When Bi2CoMnO6 in C2/c is calculated with r²SCAN+U, the rms displacement along one axis at 0 K (Bi) is 0.032 Å, the rms displacement along one axis at 0 K (Co) is 0.040 Å, the rms displacement along one axis at 0 K (Mn) is 0.035 Å and the rms displacement along one axis at 0 K (O) is 0.058 Å. When BaGd2Sc2O7 in P4_2/mnm is calculated with DFT (r2SCAN), the rms displacement along one axis at 0 K (Ba) is 0.037 Å, the rms displacement along one axis at 0 K (Gd) is 0.031 Å, the rms displacement along one axis at 0 K (Sc) is 0.039 Å and the rms displacement along one axis at 0 K (O) is 0.059 Å. When Cu3In3O8 in P2_1/c is calculated with DFT (r2SCAN), the rms displacement along one axis at 0 K (Cu) is 0.039 Å, the rms displacement along one axis at 0 K (In) is 0.033 Å and the rms displacement along one axis at 0 K (O) is 0.054 Å. When beta-NbON is calculated with DFT (r2SCAN), the rms displacement along one axis at 0 K (Nb) is 0.030 Å, the rms displacement along one axis at 0 K (O) is 0.053 Å and the rms displacement along one axis at 0 K (N) is 0.049 Å. When Ba2LaF6 in Immm is calculated with DFT (r2SCAN), the rms displacement along one axis at 0 K (Ba) is 0.038 Å, the rms displacement along one axis at 0 K (La) is 0.036 Å and the rms displacement along one axis at 0 K (F) is 0.067 Å. When BaCa2Se3 in P-3m1 is calculated with r²SCAN+rVV10, the rms displacement along one axis at 0 K (Ba) is 0.039 Å, the rms displacement along one axis at 0 K (Ca) is 0.053 Å and the rms displacement along one axis at 0 K (Se) is 0.044 Å. We ran r²SCAN+U on MgMn2F6 in P42/mnm and found that its rms displacement along one axis at 0 K (Mg) is 0.051 Å, its rms displacement along one axis at 0 K (Mn) is 0.045 Å and its rms displacement along one axis at 0 K (F) is 0.064 Å. When AlVO4 in C2/m is calculated with DFT (r2SCAN), the rms displacement along one axis at 0 K (Al) is 0.043 Å, the rms displacement along one axis at 0 K (V) is 0.035 Å and the rms displacement along one axis at 0 K (O) is 0.055 Å.